Compound; Symmetry; Case; Functional; Result; measured
PbFCl-type LaSF; -; (001) in-plane biaxial strain of -1.5%; PBEsol; "length of lattice vector a 3.941 Å; lattice parameter c 7.008 Å; density ρ 5.795 g/cm3; avg. NN distance rNN 2.670 Å; shortest center-to-vertex distance in the F coordination polyhedron 2.547 Å; distance from F to its farthest first-shell neighbor 3.161 Å"; "unstrained LaSF (PbClF type, P4/nmm): a = 4.02, c = 6.99 Å; unstrained LaSF (tetragonal PbFCl type, P4/nmm): density = 5.581 g/cm³ (X-ray density)"
InGa5P6; Cm; -; PBE; "length of lattice vector a 20.52 Å; cell parameter along the b axis 3.946 Å; lattice parameter c 6.841 Å; density ρ 4.129 g/cm3; avg. NN distance rNN 2.393 Å; cell angle beta (conventional cell) 109.4 deg"; -